First-principles data

We ran time-dependent LDA on WTc3AlB4 (Imm2, No. 44) and found that its main peak of electron energy loss by TDDFT is 26.3 eV.

When MgH3SCl3 (R3m, No. 160) is calculated with time-dependent LDA, the main peak of electron energy loss by TDDFT is 20.7 eV.

When ZrOs2 (P63/mmc) is calculated with time-dependent LDA, the main peak of electron energy loss by TDDFT is 23.4 eV.

When ReAlSi (P4/nmm, No. 129) is calculated with time-dependent LDA, the main peak of electron energy loss by TDDFT is 21.9 eV.